LiAgCl2 (I-42d) was studied in r2SCAN meta-GGA, where its lowest zone-center optical phonon frequency (negative if imaginary) equals 24.22 cm⁻¹, its direction-averaged optical dielectric constant equals 2.938, its n_avg (long-wavelength limit, mean over directions) equals 1.714 and its birefringence Δn (n_e − n_o) equals -0.015.

Ge2CN4 (Aea2) was studied in r2SCAN meta-GGA, where its lowest zone-center optical phonon frequency (negative if imaginary) equals 66.88 cm⁻¹, its direction-averaged optical dielectric constant equals 3.670 and its n_avg (long-wavelength limit, mean over directions) equals 1.916.

Within GGA-PBEsol, V4GaSn (P4/mmm) (in the V4GaGe lattice) is found to have a lowest zone-center optical phonon frequency (negative if imaginary) of 129.5 cm⁻¹.

Sr2NiCuSb2 (P-6m2) (-1.2% biaxial strain in the (0001) plane) was studied in GGA-PBEsol, where its lowest zone-center optical phonon frequency (negative if imaginary) equals 63.54 cm⁻¹.

Within GGA-PBEsol, beta-BaHfP2O8 (biaxially strained by -1.5% in the (0001) plane) is found to have a lowest zone-center optical phonon frequency (negative if imaginary) of -103.6 cm⁻¹, a direction-averaged optical dielectric constant of 3.080, a n_avg (long-wavelength limit, mean over directions) of 1.755 and a birefringence Δn (n_e − n_o) of 0.017.

stannite CZGeS (biaxially strained by -1.5% in the (001) plane) was studied in HSE06 hybrid DFT, where its lowest zone-center optical phonon frequency (negative if imaginary) equals 81.84 cm⁻¹.

Within PET-OMAD-S (machine-learned potential), Cd2SnPbPSb3 (P1) is found to have a lowest zone-center optical phonon frequency (negative if imaginary) of 33.33 cm⁻¹.

Within GGA-PBEsol, Y2CoPtB (P4/mmm) is found to have a lowest zone-center optical phonon frequency (negative if imaginary) of -32.05 cm⁻¹.

Within GGA-PBEsol, Mn2FeAl (F-43m) (remark: doubtful) is found to have a lowest zone-center optical phonon frequency (negative if imaginary) of 197.9 cm⁻¹.

Within r2SCAN meta-GGA, ZrAuRh (I4mm) is found to have a lowest zone-center optical phonon frequency (negative if imaginary) of 111.0 cm⁻¹.

Zr2ZnN (R-3m) was studied in PET-MAD-S 1.6 (machine-learned potential), where its lowest zone-center optical phonon frequency (negative if imaginary) equals 114.1 cm⁻¹.

Ti5Ru7 (P-3m1) was studied in SevenNet-l3i5 (machine-learned potential), where its lowest zone-center optical phonon frequency (negative if imaginary) equals -32.91 cm⁻¹.

Within GGA-PBEsol, Cu3NbSe3Te (R3m) is found to have a lowest zone-center optical phonon frequency (negative if imaginary) of 71.22 cm⁻¹, a direction-averaged optical dielectric constant of 8.635, an isotropic average of the lattice thermal conductivity tensor at 300 K of 5.223 W m-1 K-1, a basal-plane (⊥ c) lattice thermal conductivity at T = 300 K of 5.181 W m-1 K-1, a c-axis lattice thermal conductivity at 300 K of 5.307 W m-1 K-1 and an orientation-averaged phonon thermal conductivity at 300 K for isotopically pure material of 5.313 W m-1 K-1.

Within GGA-PBEsol, Pt2CoAl4 (P4/mmm) is found to have a lowest zone-center optical phonon frequency (negative if imaginary) of 99.49 cm⁻¹.

Within GGA-PBEsol, CdBe3SeTe3 (Amm2) is found to have a lowest zone-center optical phonon frequency (negative if imaginary) of 45.50 cm⁻¹, a direction-averaged optical dielectric constant of 7.554 and a n_avg (long-wavelength limit, mean over directions) of 2.748.

Within r2SCAN meta-GGA, L12 Pt3Ag (Pm-3m) is found to have a lowest zone-center optical phonon frequency (negative if imaginary) of 119.7 cm⁻¹.

PbSnS2 (R-3m) (biaxially strained by +1.5% in the (0001) plane) was studied in GGA-PBEsol, where its lowest zone-center optical phonon frequency (negative if imaginary) equals 18.30 cm⁻¹.

C2F6S (P2_1/m) (under 2 GPa) was studied in PET-MAD-S 1.6+D3(BJ) (machine-learned potential), where its lowest zone-center optical phonon frequency (negative if imaginary) equals -39.17 cm⁻¹.

ordered Sn0.5Ge0.5 (Imm2) was studied in r2SCAN meta-GGA, where its lowest zone-center optical phonon frequency (negative if imaginary) equals 37.34 cm⁻¹.

LiAuP2 (C2/m) was studied in GGA-PBEsol, where its lowest zone-center optical phonon frequency (negative if imaginary) equals 95.96 cm⁻¹.

Within PET-MAD-S 1.6 (machine-learned potential), B2NP (I-42d) is found to have a lowest zone-center optical phonon frequency (negative if imaginary) of 408.7 cm⁻¹, an isotropic average of the lattice thermal conductivity tensor at 300 K of 173.6 W m-1 K-1, a basal-plane (⊥ c) lattice thermal conductivity at T = 300 K of 181.7 W m-1 K-1, a c-axis lattice thermal conductivity at 300 K of 157.5 W m-1 K-1 and an orientation-averaged phonon thermal conductivity at 300 K for isotopically pure material of 185.2 W m-1 K-1.

Within MACE-MPA-0 (machine-learned potential), Rb2WOCl5 (I4mm) is found to have a lowest zone-center optical phonon frequency (negative if imaginary) of -44.43 cm⁻¹.

NbS2F2 (P-1) (at 4 GPa) was studied in rVV10, where its lowest zone-center optical phonon frequency (negative if imaginary) equals 126.9 cm⁻¹.

CuCd2GaSe4 (I-4) was studied in GGA-PBEsol, where its lowest zone-center optical phonon frequency (negative if imaginary) equals 46.40 cm⁻¹.

Within HSE06 hybrid DFT, Ir3Ga2Al (P4/mmm) is found to have a lowest zone-center optical phonon frequency (negative if imaginary) of 73.80 cm⁻¹.

Within GGA-PBEsol, InTaF6 (Fm-3m) is found to have a lowest zone-center optical phonon frequency (negative if imaginary) of -29.66 cm⁻¹, a direction-averaged optical dielectric constant of 2.128, a n_avg (long-wavelength limit, mean over directions) of 1.459 and a birefringence Δn (n_e − n_o) of 0.000.

Within optB88-vdW, Bi2Te3-type In2Te3 (R-3m) (+4.5% uniaxial strain along [11-20]) is found to have a lowest zone-center optical phonon frequency (negative if imaginary) of -36.59 cm⁻¹.

Within r2SCAN meta-GGA, Sn3Ge4C (P3m1) (uniaxial strain ε = -1% along [0001]) is found to have a lowest zone-center optical phonon frequency (negative if imaginary) of 32.62 cm⁻¹.

CaZnO2 (P-4m2) was studied in GGA-PBEsol, where its lowest zone-center optical phonon frequency (negative if imaginary) equals 183.0 cm⁻¹, its direction-averaged optical dielectric constant equals 4.586 and its n_avg (long-wavelength limit, mean over directions) equals 2.142.

CaB2GeO6 (R-3) was studied in PET-OMat-S (machine-learned potential), where its lowest zone-center optical phonon frequency (negative if imaginary) equals 172.7 cm⁻¹, its isotropic average of the lattice thermal conductivity tensor at 300 K equals 9.965 W m-1 K-1, its basal-plane (⊥ c) lattice thermal conductivity at T = 300 K equals 11.49 W m-1 K-1, its c-axis lattice thermal conductivity at 300 K equals 6.904 W m-1 K-1 and its orientation-averaged phonon thermal conductivity at 300 K for isotopically pure material equals 10.16 W m-1 K-1.

GaBAs2 (P-4m2) (under 12 GPa) was studied in r2SCAN meta-GGA, where its lowest zone-center optical phonon frequency (negative if imaginary) equals 104.8 cm⁻¹, its isotropic average of the lattice thermal conductivity tensor at 300 K equals 76.41 W m-1 K-1, its basal-plane (⊥ c) lattice thermal conductivity at T = 300 K equals 82.28 W m-1 K-1, its c-axis lattice thermal conductivity at 300 K equals 64.66 W m-1 K-1 and its orientation-averaged phonon thermal conductivity at 300 K for isotopically pure material equals 80.21 W m-1 K-1.

Within PET-OMat-S (machine-learned potential), RbCrF6 (R-3) is found to have a lowest zone-center optical phonon frequency (negative if imaginary) of 60.47 cm⁻¹.